NbRuIrCo (Pmmm), at 6 GPa by HISS → lowest optical phonon at the zone centre (negative if imaginary) 167.2 cm⁻¹
Ce2N2Se (P-3m1), -1% biaxial strain in the (0001) plane by r²SCAN → lowest optical phonon at the zone centre (negative if imaginary) 118.0 cm⁻¹
MgO2 (magnesium peroxide) (Cmcm) by HSE → lowest optical phonon at the zone centre (negative if imaginary) -142.2 cm⁻¹
As2In4NP (P3m1), +1.5% biaxial strain in the (10-10) plane by r²SCAN → lowest optical phonon at the zone centre (negative if imaginary) 35.94 cm⁻¹
Ag2I4Te (I4/m), -1.6% biaxial strain in the (100) plane by GGA-PBEsol → lowest optical phonon at the zone centre (negative if imaginary) 35.30 cm⁻¹
InLaN5Sc3 (Imm2) by PET-OMAD-S (machine-learned potential) → lowest optical phonon at the zone centre (negative if imaginary) -67.13 cm⁻¹
SbSc3Se2 (Immm), at 0.5 GPa by HSE → lowest optical phonon at the zone centre (negative if imaginary) 71.66 cm⁻¹
Hf6Bi2As (P-62m) by GGA-PBEsol → lowest optical phonon at the zone centre (negative if imaginary) 51.39 cm⁻¹
Ta2Nb5 (I4/mmm) by HSE → lowest optical phonon at the zone centre (negative if imaginary) 28.84 cm⁻¹
AsMnS4 (C2/m) by LDA → lowest optical phonon at the zone centre (negative if imaginary) 129.9 cm⁻¹
O4Ra3Sr3Te2 (P-1) by PET-MAD-S 1.6 (machine-learned potential) → lowest optical phonon at the zone centre (negative if imaginary) 20.02 cm⁻¹
Al2As3Ga2Sb (Cmm2), +3% uniaxial strain along [010] by GGA-PBEsol → lowest optical phonon at the zone centre (negative if imaginary) 65.47 cm⁻¹
ordered Sn0.75Si0.25O2 (Immm) by r²SCAN → lowest optical phonon at the zone centre (negative if imaginary) 107.2 cm⁻¹, mean lattice thermal conductivity at 300 K 18.11 W/(m K), mean lattice thermal conductivity at 300 K with a single isotope of each element 18.64 W/(m K)
AsCd2I (I-42d) by r²SCAN → lowest optical phonon at the zone centre (negative if imaginary) 27.12 cm⁻¹
RuPt (P4/mmm), on the lattice of FePt by AM05 → lowest optical phonon at the zone centre (negative if imaginary) 191.3 cm⁻¹
chalcopyrite copper aluminum sulfide (I-42d), -1.5% biaxial strain in the (110) plane by GGA-PBEsol → lowest optical phonon at the zone centre (negative if imaginary) 77.22 cm⁻¹